We ran r2SCAN+U on ZnCrAsO₆ in P4₂nm, tetragonal and found that its shear modulus is 92.6 GPa, its modulus of elasticity is 242 GPa, its Poisson's coefficient ν is 0.31, its ρ is 5.56 g/cm3, its inverse volume compressibility is 209 GPa and its universal anisotropy index A^U is 0.87.

We ran r²SCAN on Ca11Re4O24 in I41 and found that its shear modulus is 47.5 GPa, its modulus of elasticity is 123 GPa, its Poisson's coefficient ν is 0.29, its ρ is 5.27 g/cm3 and its inverse volume compressibility is 92.4 GPa.

When gamma-Ag₉In₄ is calculated with r²SCAN, the shear modulus is 38.1 GPa, the modulus of elasticity is 100 GPa, the Poisson's coefficient ν is 0.31, the ρ is 9.71 g/cm3, the inverse volume compressibility is 88.7 GPa and the universal anisotropy index A^U is 0.01. When it is measured, the density is 9.9 g/cm³ (Al4Cu9 type).

We ran r²SCAN on Ca₅Al₉ in R3̄m, rhombohedral and found that its shear modulus is 37 GPa and its modulus of elasticity is 90 GPa.